Simulation summary

Calculations on gamma-iron disilicide (+3.6% biaxial strain in the (001) plane) with hybrid DFT (HSE06) yield a density of states within about 0.2 eV of the Fermi level of 0.602 states/eV per atom, a mean Fermi velocity of 5.737 10⁵ m/s, an energy relative to the unstrained cell of 16.18 meV/atom and a mean in-plane stress, positive in tension of 6.568 GPa.